DFT (PBEsol) run on cubic SrPd₇ (Fm3̄m, no. 225) finished: Poisson's ratio (Hill) = 0.361, longitudinal wave velocity of the polycrystalline aggregate = 4.397 km s⁻¹, transverse wave speed c_T in a polycrystalline solid = 2.050 km s⁻¹, Debye temperature from elastic constants = 273.2 K